Calculated properties

Crystal  Symmetry  Theory  Cell volume V (Z = 4) [Å³]  Volume per atom [Å³]
cubic intermetallic Pd2CdIn  Fm-3m  r²SCAN  274.4  17.15